crystal	space group	theory	MFP below which phonons contribute 50% of κ_lat at 300 K (HSE06, BTE) [nm]	four-phonon scattering fraction for heat-carrying phonons at 300 K (BTE, HSE06) [%]	HSE06 gain in phonon thermal conductivity at 300 K on removing isotope scattering [%]
triclinic TaV2O6	P1	HSE06	56.5	2.7	0.04